First-principles data

At the r²SCAN level, ordered Mg<sub>0.5</sub>Zn<sub>0.5</sub>Pt (#123) shows a formation energy of -0.79 eV per atom. According to r²SCAN+SOC, BiInTe (#62) (remark: The undoped crystal's own electrons and holes change the coefficient by 10 μV/K or more up to 10¹⁹ per cm³ at 600 K and up to 10²⁰ at 900 K, and the second set's often at heavier doping and lower temperature too. Those values, of which some even have their sign reversed, hang on the gap, and on giving electrons and holes the same relaxation time. r2SCAN usually makes a gap too narrow. HSE06 gives these bands a gap of 0.37 eV) has a undoped Seebeck coefficient (300 K) of -205 μV/K, a undoped Seebeck coefficient (600 K) of -121 μV/K and a undoped Seebeck coefficient (900 K) of -102 μV/K. At the PET-OMat-S (machine-learned potential) level, L12 MnNi3 (Pm-3m) (+2% uniaxial strain along [001]) (remark: without LO-TO splitting) shows a highest zone-center phonon frequency of 286 cm⁻¹. At the r²SCAN level, Ti<sub>10</sub>CoAs<sub>5</sub> (#97) shows a net magnetic moment of 0.00 μB per atom. According to r²SCAN, Y<sub>3</sub>MgIr<sub>8</sub> (#160) has a volume of 17.5 Å³ per atom. At the r²SCAN level, Ag<sub>4</sub>Sn (#12) (+2.4% biaxial strain in the (100) plane) shows a lattice constant a of 9.338 Å, a lattice constant b of 4.355 Å, a lattice constant c of 6.696 Å, a density of 9.768 g/cm³, a mean distance to the nearest neighbour of 2.885 Å and a shortest distance from Ag to its first shell of neighbours of 2.879 Å. Experimentally, unstrained Ag4Sn (Mg type (hP2), P63/mmc) has a density of 10 g/cm³. According to r²SCAN+SOC, C<sub>14</sub>H<sub>12</sub>O<sub>8</sub>Zn<sub>2</sub> (#88) has a valence spin splitting of 0.00 meV, a valence spin splitting coefficient α of 0.00 eV Å, a conduction spin splitting of 0.00 meV and a conduction spin splitting coefficient α of 0.00 eV Å. According to r²SCAN, Ba<sub>3</sub>Ti<sub>3</sub>O<sub>6</sub>(BO<sub>3</sub>)<sub>2</sub> (#189) has a nearest neighbours (B–O) of 1.37 Å, a nearest neighbours (Ti–O) of 1.88 Å and a nearest neighbours (Ba–O) of 2.71 Å. At the r²SCAN level, KNaV<sub>2</sub>O<sub>6</sub> (#15) shows a rms displacement along one axis at 0 K (K) of 0.063 Å, a rms displacement along one axis at 0 K (Na) of 0.067 Å, a rms displacement along one axis at 0 K (V) of 0.043 Å and a rms displacement along one axis at 0 K (O) of 0.067 Å. According to r²SCAN with HSE06 band edges, the oxygen self-interstitial in CeHf<sub>3</sub>O<sub>8</sub> (#2) has an emission width at 300 K (electron capture at charge -1) of 0.72 eV. According to r²SCAN+rVV10, amorphous Ga50Hf50 oxide (remark: a learned potential made the glass) has a Cahill-Pohl minimum thermal conductivity at 300 K of 0.93 W/(m K), a Cahill-Pohl minimum thermal conductivity at high temperature of 1.0 W/(m K), a longitudinal speed of sound of 4.89 km/s and a transverse speed of sound of 2.50 km/s. At the LDA level, Fe3Pt2Ni5 (P4/mmm) shows a volume of 11.4 Å³ per atom. At the r²SCAN level, RhIr<sub>2</sub>Ga<sub>3</sub> (#123) shows a volume of 13.7 Å³ per atom. According to r²SCAN+rVV10, the (20-1) surface of Sn4Se3S2 (C2/m) (ending in S over Sn and, on the other side, ending in Sn over Se) has a mean surface energy of 0.27 J/m² and a mean tensile surface stress averaged over directions of 0.5 N/m. At the r²SCAN+rVV10 level, a CuS (0001) (P6<sub>3</sub>/mmc)/RbTbSe<sub>2</sub> (0001) (R-3m) stack (remark: this method failed a lab check: work of separation) shows a work of separation of 0.51 J/m². At the r²SCAN+rVV10 with HSE06 band edges level, Ru on B's site in h-BN (P63/mmc) (in the growth that favours it most) shows a formation energy with Fermi level at valence band top (charge +1) of 3.99 eV, a formation energy with Fermi level at valence band top (charge 0) of 5.96 eV, a formation energy with Fermi level at valence band top (charge -1) of 9.15 eV, a formation energy with Fermi level at valence band top (charge -2) of 14.41 eV and a formation energy with Fermi level at valence band top (charge -3) of 19.85 eV.